First-principles data

DFT-r2SCAN gives Nb3Ru4Ga (R-3m, No. 166) an energy above hull (E_hull) of 55 meV atom⁻¹, an E_coh per atom of 6.31 eV/atom, a total DOS at the Fermi energy of 0.72 per eV per atom, a γ_band of 13.52 mJ/(mol K²) and a ρ_calc of 10.31 g/cc.

DFT-r2SCAN predicts that YPd4As2 (P42/mnm) has an energy above hull (E_hull) of 9 meV atom⁻¹, an E_coh per atom of 4.52 eV/atom, a total DOS at the Fermi energy of 0.46 per eV per atom, a γ_band of 7.63 mJ/(mol K²) and a ρ_calc of 9.21 g/cc.

DFT-r2SCAN predicts that La5Sn3 (P63/mcm, No. 193) has an energy above hull (E_hull) of 0.0 meV atom⁻¹, an E_coh per atom of 4.51 eV/atom, a total DOS at the Fermi energy of 0.57 per eV per atom, a γ_band of 10.64 mJ/(mol K²), a ρ_calc of 6.27 g/cc and a formation energy with SOC of -0.835 eV/atom.

r2SCAN+rVV10 predicts that KNaIrBr6 (P312) has an energy above hull (E_hull) of 90 meV atom⁻¹, an E_coh per atom of 3.00 eV/atom, a total DOS at the Fermi energy of 0.51 per eV per atom, a γ_band of 10.80 mJ/(mol K²), a ρ_calc of 4.26 g/cc and a formation energy with SOC of -0.956 eV/atom.

DFT-r2SCAN gives Sc3ZnAl2 (P4/mmm, No. 123) an energy above hull (E_hull) of 0.0 meV atom⁻¹, an E_coh per atom of 3.92 eV/atom, a total DOS at the Fermi energy of 0.50 per eV per atom, a γ_band of 7.02 mJ/(mol K²) and a ρ_calc of 3.71 g/cc.

DFT-r2SCAN predicts that CaLa2Sn5 (Cmcm, No. 63) has an energy above hull (E_hull) of 5 meV atom⁻¹, an E_coh per atom of 4.01 eV/atom, a total DOS at the Fermi energy of 0.46 per eV per atom, a γ_band of 8.72 mJ/(mol K²), a ρ_calc of 6.59 g/cc and a formation energy with SOC of -0.730 eV/atom.

DFT-r2SCAN gives Ba2Zn4Ge3Bi (P-4m2, No. 115) an energy above hull (E_hull) of 47 meV atom⁻¹, an E_coh per atom of 2.81 eV/atom, a total DOS at the Fermi energy of 0.20 per eV per atom, a γ_band of 4.7 mJ/(mol K²), a ρ_calc of 6.87 g/cc and a formation energy with SOC of -0.415 eV/atom.

DFT-r2SCAN predicts that Cu4Ge (Imma) has an energy above hull (E_hull) of 63 meV atom⁻¹, an E_coh per atom of 3.83 eV/atom, a total DOS at the Fermi energy of 0.29 per eV per atom, a γ_band of 3.35 mJ/(mol K²) and a ρ_calc of 8.82 g/cc.

DFT-r2SCAN predicts that Hf2RhAs (P21/m, No. 11) has an energy above hull (E_hull) of 93 meV atom⁻¹, an E_coh per atom of 6.21 eV/atom, a total DOS at the Fermi energy of 0.59 per eV per atom, a γ_band of 5.56 mJ/(mol K²), a ρ_calc of 12.07 g/cc and a formation energy with SOC of -0.956 eV/atom.

DFT-r2SCAN gives Ni4PdAlAs (P4/mmm, No. 123) an energy above hull (E_hull) of 11 meV atom⁻¹, an E_coh per atom of 4.57 eV/atom, a total DOS at the Fermi energy of 0.15 per eV per atom, a γ_band of 2.38 mJ/(mol K²) and a ρ_calc of 8.38 g/cc.

DFT-r2SCAN gives Ba2Pd4ZnIn3 (P-4m2, No. 115) an energy above hull (E_hull) of 50 meV atom⁻¹, an E_coh per atom of 3.55 eV/atom, a total DOS at the Fermi energy of 0.54 per eV per atom, a γ_band of 12.8 mJ/(mol K²) and a ρ_calc of 7.69 g/cc.

DFT-r2SCAN predicts that CuAuO2 (C2/m, No. 12) has an energy above hull (E_hull) of 24 meV atom⁻¹, an E_coh per atom of 3.71 eV/atom, a total DOS at the Fermi energy of 0.47 per eV per atom, a γ_band of 4.40 mJ/(mol K²), a ρ_calc of 9.57 g/cc and a formation energy with SOC of -0.471 eV/atom.

DFT-r2SCAN predicts that Ti2Ni9Ga (P4/mmm, No. 123) has an energy above hull (E_hull) of 1 meV atom⁻¹, an E_coh per atom of 4.92 eV/atom, a total DOS at the Fermi energy of 0.45 per eV per atom, a γ_band of 12.7 mJ/(mol K²) and a ρ_calc of 8.52 g/cc.

DFT-r2SCAN predicts that Rh2Pt2Zn (C2/m) has an energy above hull (E_hull) of 44 meV atom⁻¹, an E_coh per atom of 4.97 eV/atom, a total DOS at the Fermi energy of 0.86 per eV per atom, a γ_band of 10.15 mJ/(mol K²), a ρ_calc of 15.39 g/cc and a formation energy with SOC of -0.225 eV/atom.

DFT-r2SCAN gives CuAl3 (Pnma, No. 62) an energy above hull (E_hull) of 75 meV atom⁻¹, an E_coh per atom of 3.75 eV/atom, a total DOS at the Fermi energy of 0.30 per eV per atom, a γ_band of 2.84 mJ/(mol K²) and a ρ_calc of 3.96 g/cc.

DFT-r2SCAN gives YFeAl4 (P21/m, No. 11) an energy above hull (E_hull) of 98 meV atom⁻¹, an E_coh per atom of 4.20 eV/atom, a total DOS at the Fermi energy of 0.33 per eV per atom, a γ_band of 4.62 mJ/(mol K²) and a ρ_calc of 4.02 g/cc.

DFT-r2SCAN predicts that SrMg5Au3 (Cmcm, No. 63) has an energy above hull (E_hull) of 55 meV atom⁻¹, an E_coh per atom of 2.81 eV/atom, a total DOS at the Fermi energy of 0.43 per eV per atom, a γ_band of 9.00 mJ/(mol K²), a ρ_calc of 6.44 g/cc and a formation energy with SOC of -0.532 eV/atom.

DFT-r2SCAN predicts that Y3IrAg2 (P-3m1, No. 164) has an energy above hull (E_hull) of 12 meV atom⁻¹, an E_coh per atom of 4.74 eV/atom, a total DOS at the Fermi energy of 0.68 per eV per atom, a γ_band of 9.54 mJ/(mol K²), a ρ_calc of 8.39 g/cc and a formation energy with SOC of -0.531 eV/atom.

DFT-r2SCAN predicts that Tb3Ru4Si12 (Cmce, No. 64) has an energy above hull (E_hull) of 3 meV atom⁻¹, a total DOS at the Fermi energy of 0.21 per eV per atom, a γ_band of 9.5 mJ/(mol K²) and a ρ_calc of 6.65 g/cc.

DFT-r2SCAN predicts that MnNi14Sb (P4/mmm, No. 123) has an energy above hull (E_hull) of 42 meV atom⁻¹, an E_coh per atom of 4.47 eV/atom, a total DOS at the Fermi energy of 1.18 per eV per atom, a γ_band of 44.5 mJ/(mol K²), a ρ_calc of 9.23 g/cc and a formation energy with SOC of -0.039 eV/atom.

DFT-r2SCAN gives Li3U2ZrS6 (C2/m, No. 12) an energy above hull (E_hull) of 51 meV atom⁻¹, an E_coh per atom of 4.98 eV/atom, a total DOS at the Fermi energy of 0.31 per eV per atom, a γ_band of 8.8 mJ/(mol K²), a ρ_calc of 5.43 g/cc and a formation energy with SOC of -1.719 eV/atom.

DFT-r2SCAN predicts that Co3Ni2Pd (C2/m, No. 12) has an energy above hull (E_hull) of 63 meV atom⁻¹, an E_coh per atom of 4.56 eV/atom, a total DOS at the Fermi energy of 0.84 per eV per atom, a γ_band of 11.82 mJ/(mol K²) and a ρ_calc of 9.67 g/cc.

DFT-r2SCAN gives Pd9Au2Sn (P4/mmm, No. 123) an energy above hull (E_hull) of 14 meV atom⁻¹, an E_coh per atom of 4.13 eV/atom, a total DOS at the Fermi energy of 0.80 per eV per atom, a γ_band of 22.7 mJ/(mol K²), a ρ_calc of 12.99 g/cc and a formation energy with SOC of -0.215 eV/atom.

r2SCAN+rVV10 predicts that Cu3PTe4 (Pmn21) has an energy above hull (E_hull) of 61 meV atom⁻¹, an E_coh per atom of 3.26 eV/atom, a total DOS at the Fermi energy of 0.12 per eV per atom, a γ_band of 2.32 mJ/(mol K²), a ρ_calc of 6.05 g/cc and a formation energy with SOC of -0.009 eV/atom.